Calculated properties

Formula, Space group, Case, Method, Result
tetragonal Zr-Pt-Zn compound ZrPt₆Zn, P4/mmm, -, DFT-r2SCAN, shear modulus G 88.0 GPa; Young modulus 235 GPa; Poisson coefficient 0.33; density ρ 17.8 g/cm3; inverse volume compressibility 236 GPa; universal elastic anisotropy (A_U) 0.31
TiRhPtIn, I-4m2, "(112) surface, ending in TiRhPtIn over TiRhPtIn", DFT-r2SCAN, surface formation energy 1.44 J/m²
tetragonal Ca-Ti-Ir-Ga compound CaTiIr₂Ga, I4̄m2, -, DFT-r2SCAN, shear modulus G 35.7 GPa; Young modulus 98.4 GPa; Poisson coefficient 0.38; density ρ 9.68 g/cm3; inverse volume compressibility 133 GPa; universal elastic anisotropy (A_U) 0.42
monoclinic Sr₂MnZnO₂Te₂, Cm, -, r2SCAN+rVV10, total magnetic moment per atom 0.00 μB/atom
orthorhombic Ba₄Al₆O₁₂(O₂), Fmm2, -, DFT-HSE06, theoretical bandgap energy 4.32 eV
orthorhombic strontium nickel silicide (Sr₃Ni₃Si₇), Amm2, -, DFT-r2SCAN, imaginary part of the interband dielectric function at 0.5 eV 73; imaginary part of the interband dielectric function at 0.75 eV 50; imaginary part of the interband dielectric function at 1 eV 34; imaginary part of the interband dielectric function at 1.25 eV 23; imaginary part of the interband dielectric function at 1.5 eV 15; imaginary part of the interband dielectric function at 2 eV 12
hexagonal yttrium iron boride (Y₃Fe₇B₂), P6₃/mmc, -, DFT-r2SCAN, Fe–B nearest-neighbor distance 2.12 Å; distance between nearest iron atoms 2.56 Å; Y–B nearest-neighbor distance 2.98 Å; Y–Fe nearest-neighbor distance 3.00 Å
tetragonal calcium lanthanum telluride (CaLa₂Te₄), I4̄2d, at T = 600 K, r2SCAN+rVV10, percentage ratio of third-order to harmonic forces under classical thermal sampling 26; percentage contribution of four-phonon processes to the scattering of heat-carrying phonons 20; percentage of κ_lat carried by phonon coherences 38
CaY3S4, Pmmm, -, DFT-r2SCAN, average Bader volume per Ca atom 12.8 Å³; average Bader volume per Y atom 15.4 Å³; average Bader volume per S atom 28.1 Å³
AuHgS, C2/m, "(001) surface, 6.5 Å film", DFT-r2SCAN, average nearest-neighbor distance 2.455 Å; slab thickness d between the centres of the outermost atoms 4.255 Å; minimum interatomic distance 2.338 Å
K2Pb(OH)6, R-3, -, DFT-r2SCAN, band center of the strongest IR absorption 3425 cm⁻¹; intensity of the strongest infrared line 4745 km/mol; summed IR intensity ΣI_IR 11624 km/mol; highest polar LO phonon frequency 3521 cm⁻¹
rhombohedral V₃CS₂, R3̄m, -, DFT-PBEsol, K_0 208 GPa
orthorhombic Bi₃AsS₆, Cmc2₁, -, r2SCAN+rVV10, electron density-of-states effective mass 2.5 mₑ; electron effective density of states (Nc) at 300 K 1e+20 cm⁻³; energy difference between the first and second conduction bands 0.00 eV; hole effective mass m_h* 1.4 mₑ; m_h* (DOS) 5.1 mₑ; effective valence band density of states (300 K) 2.8e+20 cm⁻³
monoclinic Ga₂O₃(100) on top of monoclinic Al₂O₃(100), -, -, r2SCAN+rVV10, ideal work of separation 1.72 J/m²; shortest interatomic distance across the interface 1.97 Å; dipole-induced potential shift at the interface -0.183 eV
Ag6Zn3Al2, R-3m, -, DFT-r2SCAN, unscreened Drude plasma frequency ħω_p 7.05 eV; minimum unscreened plasma energy over polarizations 6.88 eV; lowest volume plasmon energy E_p 9.52 eV; −Re(ε)/Im(ε) at a wavelength of 633 nm 1.2; total solar absorptance of an opaque surface 19 %; visible light transmittance of a 10 nm film 24 %
tetragonal Nb-Zn compound Nb₄Zn₅, I4/mmm, -, DFT-r2SCAN, σ_abs/V for a small spherical nanoparticle in water at λ = 400–700 nm 12 μm²/μm³; σ_abs/V for a small spherical nanoparticle in water at λ = 700–1350 nm 5.2 μm²/μm³